Calculated properties

With HSE06, we obtain for Rb₃Sc₂Cl₉ (R3̄c) a calculated minimum vertical gap between the valence and conduction bands of 5.31 eV.
With HSE06, we obtain for RbLi₂YBr₆ (R3) a calculated minimum vertical gap between the valence and conduction bands of 5.55 eV, a calculated band gap including spin-orbit coupling of 5.38 eV and a calculated direct gap Eg,dir with spin-orbit coupling included of 5.42 eV.
Calculations on RbSnSeS₂ (P1̄) with HSE06 yield a calculated minimum vertical gap between the valence and conduction bands of 2.42 eV, a calculated band gap including spin-orbit coupling of 2.17 eV and a calculated direct gap Eg,dir with spin-orbit coupling included of 2.41 eV.
With vdW-DF2, we obtain for diopside (CaMgSi2O6) (C2/c) a calculated minimum vertical gap between the valence and conduction bands of 4.93 eV.
With HSE06, we obtain for AgSeO₃ (C2/m) a calculated minimum vertical gap between the valence and conduction bands of 1.61 eV.
Calculations on Ag₂MnTi₂S₆ (P3̄1m) with HSE06 yield a calculated minimum vertical gap between the valence and conduction bands of 1.26 eV.
With r2SCAN, we obtain for Ti₂RuIr₂GeSi (Cc) a calculated minimum vertical gap between the valence and conduction bands of 0.57 eV.
Calculations on K₂ZrS₃ (Cmcm) with HSE06 yield a calculated minimum vertical gap between the valence and conduction bands of 2.49 eV and a calculated band gap including spin-orbit coupling of 2.49 eV.
With HSE06, we obtain for Cs₃RbMg₂Cl₈ (P3̄m1) a calculated minimum vertical gap between the valence and conduction bands of 6.30 eV and a calculated band gap including spin-orbit coupling of 6.26 eV.
Calculations on C₂₈H₂₂N₂O₁₈Sm₂ (P1̄) with HSE06 (remark: 4f levels left out) yield a calculated minimum vertical gap between the valence and conduction bands of 4.10 eV.
Calculations on ZnBeTe₂ (R3m) with r2SCAN+rVV10 yield a calculated minimum vertical gap between the valence and conduction bands of 2.55 eV and a calculated band gap including spin-orbit coupling of 1.85 eV.
Calculations on RbMgVI6 (C2) with HSE06 yield a calculated minimum vertical gap between the valence and conduction bands of 1.95 eV and a calculated band gap including spin-orbit coupling of 1.66 eV.
Calculations on (ClO₂)NbF₆ (Pmmn) with HSE06 yield a calculated minimum vertical gap between the valence and conduction bands of 4.43 eV and a calculated band gap including spin-orbit coupling of 4.37 eV.
Calculations on BaCaTc₂O₈ (P3̄m1) with HSE06 yield a calculated minimum vertical gap between the valence and conduction bands of 1.77 eV.
With HSE06, we obtain for Na₂Cd₃(P₂O₇)₂ (P1̄) a calculated minimum vertical gap between the valence and conduction bands of 5.13 eV and a calculated band gap including spin-orbit coupling of 5.13 eV.
With TASK, we obtain for Ba₂HgS₅ (Pnma) (geometry from r2SCAN plus rVV10 nonlocal correlation) a calculated minimum vertical gap between the valence and conduction bands of 2.46 eV.
With r2SCAN, we obtain for Gd2IrO6 (P212121) a calculated minimum vertical gap between the valence and conduction bands of 1.02 eV and a calculated band gap including spin-orbit coupling of 0.81 eV.
Calculations on Eu₂BiVO₆ (Cmc2₁) with HSE06 yield a calculated minimum vertical gap between the valence and conduction bands of 1.07 eV and a calculated band gap including spin-orbit coupling of 1.00 eV.
With HSE06, we obtain for TiPO₄ (Pnma) a calculated minimum vertical gap between the valence and conduction bands of 3.15 eV.
Calculations on CeBr₄ (P2/c) with HSE06 yield a calculated minimum vertical gap between the valence and conduction bands of 2.20 eV, a calculated band gap including spin-orbit coupling of 2.01 eV and a calculated direct gap Eg,dir with spin-orbit coupling included of 2.01 eV.
Calculations on CaAg₂NpS₄ (I4̄m2) with HSE06 yield a calculated minimum vertical gap between the valence and conduction bands of 0.61 eV.
Calculations on CsTlAl₂Cl₈ (R3̄) with HSE06 yield a calculated minimum vertical gap between the valence and conduction bands of 5.93 eV, a calculated band gap including spin-orbit coupling of 5.56 eV and a calculated direct gap Eg,dir with spin-orbit coupling included of 5.56 eV.
Calculations on 2H-BaNiO₃ with HSE06 yield a calculated minimum vertical gap between the valence and conduction bands of 3.25 eV.
With HSE06, we obtain for BaCuAsS₃ (Pbam) a calculated minimum vertical gap between the valence and conduction bands of 2.26 eV and a calculated band gap including spin-orbit coupling of 2.25 eV.